Simulation summary

Formula & Symmetry & Method & Result \\
\hline
SiGe(110) with a CaAu$_5$ overlayer & - & r²SCAN & interface energy 0.37 J/m² \\
ordered AgAlSe$_{0.5}$S$_{1.5}$ & C2 & r²SCAN & elastic constant (C44) 25.6 GPa; elastic constant (C55) 16.6 GPa; elastic constant (C66) 26.0 GPa; elastic constant (C15) -9.0 GPa; elastic constant (C25) -0.2 GPa; elastic constant (C35) 2.9 GPa \\
Zr$_5$Sn$_3$Se & P6$_3$/mcm & r²SCAN & bulk modulus 117 GPa \\
Ag2CoGaF7 & Imma & r2SCAN+U & mean Bader basin volume (Ag) 19.6 Å³; mean Bader basin volume (Co) 9.0 Å³; mean Bader basin volume (Ga) 6.4 Å³; mean Bader basin volume (F) 12.9 Å³ \\